Simulation summary

r2SCAN gives CaCu5In (space group R-3m) an E_above_hull of 15 meV per atom, a cohesive energy per atom of 3.58 eV/atom, an electronic DOS g(EF) of 0.38 per eV per atom, a Sommerfeld constant without mass enhancement of 6.23 mJ/(mol K²) and a theoretical density of 7.25 g/cm³.
PBEsol+DMFT predicts that the La-Pd-Al compound LaPdAl (space group Pnma, no. 62) has a coefficient of the T-linear term in the electronic heat capacity of 2.598 mJ/(mol K²).
r2SCAN predicts that the Ca-Ag compound CaAg2 (space group Imma, no. 74) has a specific heat (300 K) of 0.295 kJ/(kg K) and an electronic specific heat Cel of 0.6 J/(mol K).
r2SCAN gives the Y-Sc-Au-Al compound YScAu4Al2 (space group R-3m, no. 166) an E_above_hull of 71 meV per atom, a cohesive energy per atom of 4.38 eV/atom, an electronic DOS g(EF) of 0.37 per eV per atom, a Sommerfeld constant without mass enhancement of 7.04 mJ/(mol K²), a theoretical density of 10.78 g/cm³ and a formation energy with SOC of -0.771 eV/atom.
r2SCAN+rVV10 predicts that amorphous Hf91Zr9 oxynitride with 7% N (remark: a learned potential made the glass) has a phonon contribution to the entropy at 300 K of 2.44 k_B per atom and a ZPE of 67.6 meV per atom.
r2SCAN predicts that the Sm-Ni-In compound SmNi9In2 (space group P4/mbm, no. 127) has an E_above_hull of 0.0 meV per atom, an electronic DOS g(EF) of 0.77 per eV per atom, a Sommerfeld constant without mass enhancement of 21.6 mJ/(mol K²), a theoretical density of 9.30 g/cm³ and a total magnetic moment without the 4f contribution of 0.00 μB per formula unit.
r2SCAN+rVV10 predicts that non-crystalline titanium niobium silicon lanthanum oxide (Nb/(Ti+Nb+Si+La) = 0.2, Si/(Ti+Nb+Si+La) = 0.06, La/(Ti+Nb+Si+La) = 0.05) (remark: a learned potential made the glass) has a phonon contribution to the entropy at 300 K of 2.14 k_B per atom and a ZPE of 75.0 meV per atom.
r2SCAN predicts that the Mo-Al compound MoAl12 (space group Im-3, no. 204) has a vibrational entropy at 50 K of 10 J/(mol K), a vibrational entropy at 100 K of 66 J/(mol K), a vibrational entropy at 200 K of 207 J/(mol K), a vibrational entropy at 298 K of 315 J/(mol K), a vibrational entropy at 600 K of 528 J/(mol K) and a vibrational entropy at 1000 K of 690 J/(mol K).
PBEsol+DMFT gives the Zr-Mo-Al compound ZrMoAl6 (space group P4/mmm, no. 123) a coefficient of the T-linear term in the electronic heat capacity of 8.040 mJ/(mol K²).
r2SCAN gives TiNiRhGa (space group F-43m) an E_above_hull of 53 meV per atom, a cohesive energy per atom of 5.10 eV/atom, an electronic DOS g(EF) of 0.16 per eV per atom, a Sommerfeld constant without mass enhancement of 1.52 mJ/(mol K²) and a theoretical density of 8.65 g/cm³.
r2SCAN predicts that the Mg-Ni-Rh compound Mg2NiRh (space group P4/mmm, no. 123) has an E_above_hull of 41 meV per atom, a cohesive energy per atom of 3.68 eV/atom, an electronic DOS g(EF) of 0.38 per eV per atom, a Sommerfeld constant without mass enhancement of 3.56 mJ/(mol K²) and a theoretical density of 6.13 g/cm³.
a learned potential, harmonic, on a structure that the potential relaxed and DFT didn't predicts that SnGa8Zn12Cd3Ag8S32 (space group P1, no. 1) has a first phononic band gap edge ratio from a machine-learned interatomic potential (upper/lower, 1 when there is no gap) of 1.18, a ZPE (MLIP) of 37.7 meV per atom and a vibrational contribution to the entropy at T = 298 K (ML potential) of 2074 J/(mol K).
r2SCAN gives the Hf-Pt-Au-Zn compound Hf3PtAu2Zn3 (space group P-62m, no. 189) an E_above_hull of 40 meV per atom, a cohesive energy per atom of 4.58 eV/atom, an electronic DOS g(EF) of 0.57 per eV per atom, a Sommerfeld constant without mass enhancement of 11.97 mJ/(mol K²), a theoretical density of 13.84 g/cm³ and a formation energy with SOC of -0.605 eV/atom.
r2SCAN predicts that the Sc-Mg-Bi compound Sc2MgBi (space group P4/mmm, no. 123) has an E_above_hull of 89 meV per atom, a cohesive energy per atom of 3.42 eV/atom, an electronic DOS g(EF) of 0.14 per eV per atom, a Sommerfeld constant without mass enhancement of 1.32 mJ/(mol K²), a theoretical density of 5.64 g/cm³ and a formation energy with SOC of -0.384 eV/atom.
r2SCAN predicts that the nickel zinc germanide Ni2ZnGe2 (space group P-3m1, no. 164) has an E_above_hull of 26 meV per atom, a cohesive energy per atom of 3.91 eV/atom, an electronic DOS g(EF) of 0.23 per eV per atom, a Sommerfeld constant without mass enhancement of 2.70 mJ/(mol K²) and a theoretical density of 7.95 g/cm³.
r2SCAN gives Mn4Ni2GeSi (space group P-4m2) an E_above_hull of 104 meV per atom, a cohesive energy per atom of 4.10 eV/atom, an electronic DOS g(EF) of 0.44 per eV per atom, a Sommerfeld constant without mass enhancement of 8.32 mJ/(mol K²) and a theoretical density of 7.28 g/cm³.
r2SCAN predicts that ZnLaAsN (space group R3m, no. 160) has an E_above_hull of 81 meV per atom, a cohesive energy per atom of 4.14 eV/atom, an electronic DOS g(EF) of 0.80 per eV per atom, a Sommerfeld constant without mass enhancement of 7.56 mJ/(mol K²) and a theoretical density of 5.86 g/cm³.
r2SCAN predicts that La2CuAg3Sn4 (space group P-4m2) has an E_above_hull of 44 meV per atom, a cohesive energy per atom of 3.78 eV/atom, an electronic DOS g(EF) of 0.38 per eV per atom, a Sommerfeld constant without mass enhancement of 8.8 mJ/(mol K²), a theoretical density of 7.89 g/cm³ and a formation energy with SOC of -0.438 eV/atom.
r2SCAN gives the titanium molybdenum silicide TiMoSi (space group Pnma, no. 62) an E_above_hull of 0.0 meV per atom, a cohesive energy per atom of 5.65 eV/atom, an electronic DOS g(EF) of 0.46 per eV per atom, a Sommerfeld constant without mass enhancement of 3.27 mJ/(mol K²) and a theoretical density of 6.29 g/cm³.
r2SCAN gives Ba2Pd4InSb3 (space group P-4m2) an E_above_hull of 11 meV per atom, a cohesive energy per atom of 3.90 eV/atom, an electronic DOS g(EF) of 0.57 per eV per atom, a Sommerfeld constant without mass enhancement of 13.4 mJ/(mol K²), a theoretical density of 8.03 g/cm³ and a formation energy with SOC of -0.846 eV/atom.
PBEsol+DMFT predicts that the Ni-Cu compound Ni3Cu (space group I4/mmm, no. 139) has a coefficient of the T-linear term in the electronic heat capacity of 59.84 mJ/(mol K²).
r2SCAN gives the scandium iridium gold carbide Sc2IrAuC (space group P4/mmm, no. 123) an E_above_hull of 82 meV per atom, a cohesive energy per atom of 6.01 eV/atom, an electronic DOS g(EF) of 0.26 per eV per atom, a Sommerfeld constant without mass enhancement of 3.05 mJ/(mol K²), a theoretical density of 10.02 g/cm³ and a formation energy with SOC of -0.775 eV/atom.
r2SCAN+rVV10 predicts that amorphous Si50Ge22Ti22Ba6 oxide (remark: a learned potential made the glass) has a phonon contribution to the entropy at 300 K of 2.04 k_B per atom and a ZPE of 89.9 meV per atom.
r2SCAN predicts that the sodium manganese neptunium sulfide Na3MnNp3S8 (space group R-3m, no. 166) has an E_above_hull of 63 meV per atom, a cohesive energy per atom of 4.57 eV/atom, an electronic DOS g(EF) of 0.34 per eV per atom, a Sommerfeld constant without mass enhancement of 12.2 mJ/(mol K²), a theoretical density of 5.03 g/cm³ and a formation energy with SOC of -1.682 eV/atom.